First-principles data

Compound  Space group  Functional  Workfunction [eV]
(10-10)-oriented Ti$_{2}$W surface  P-3m1, No. 164  r2SCAN  3.40